Computed values

Task: estimate the r²SCAN result for CsMnCr(CN)<sub>6</sub> (F-43m, No. 216).
Answer: μ_0M_s 0.074 T

Task: estimate the r2SCAN+U result for NiSiF6 (R-3).
Answer: μ_0M_s 0.27 T

Q: What does r²SCAN give for Rb<sub>2</sub>CuHgF<sub>6</sub> (I4/mmm, No. 139)?
A: The μ_0M_s is 0.071 T.

Task: estimate the r²SCAN result for Zr<sub>4</sub>Fe<sub>2</sub>In<sub>5</sub> (P2/m, No. 10).
Answer: μ_0M_s 0.094 T and spin polarization at E<sub>F</sub> 17 %

Q: What does r²SCAN give for Sr3Ce2NpN6 (C2/m)?
A: The μ_0M_s is 0.17 T and the spin polarization at E<sub>F</sub> is 98 %.

Task: estimate the r2SCAN+rVV10 result for monoclinic ordered Rb0.5K1.5PdAs (No. 6).
Answer: μ_0M_s 0.054 T and spin polarization at E<sub>F</sub> -41 %

Q: What does r²SCAN give for MnCr<sub>2</sub>Se<sub>2</sub>S<sub>2</sub> (F-43m, No. 216)?
A: The μ_0M_s is 0.50 T.
Measurements on MnCr2Se2S2 (spinel, Fd-3m) find a saturation moment per atom of 0.369 μB (1.5 K, extrapolated to zero field, magnetization).

Task: estimate the r²SCAN result for AgTi<sub>2</sub>S<sub>4</sub> (C2/m, No. 12).
Answer: μ_0M_s 0.047 T and spin polarization at E<sub>F</sub> 36 %